Computed values

Cd1 Hg1 S4 Zn2 in Cm, #8
functional: Stillinger-Weber (force field)
conventional cell volume: 355.9 Å³
number of formula units Z: 2

NbRhCu4 in F-43m
functional: PET-MAD-S 1.6 (machine-learned potential)
conventional cell volume: 303.5 Å³
number of formula units Z: 4

Al1 Ga1 N2 in P3m1, #156
functional: PET-OMat-S (machine-learned potential)
conventional cell volume: 134.2 Å³
number of formula units Z: 3

Ba1 Cd1 Sb2 in I4/mmm, #139
functional: DFT (PBE)
conventional cell volume (Z = 4): 523.4 Å³
volume per atom: 32.71 Å³

C1 F1 K1 Mg1 O3 in P-6m2, #187
functional: DFT (PBE)
conventional cell volume (Z = 1): 90.58 Å³

N6 Nb1 Ta2 V3 in P31m, #157
functional: DFT-LDA
conventional cell volume: 137.0 Å³
number of atoms in the cell: 12

O4 Si1 Ti1 in Cmmm, #65
functional: DFT-LDA
conventional cell volume: 106.6 Å³
number of atoms in the cell: 12
volume per atom: 8.881 Å³

Hf2 O6 Pb1 Sr1 in P4/mmm, #123
functional: r2SCAN meta-GGA
conventional cell volume (Z = 1): 139.0 Å³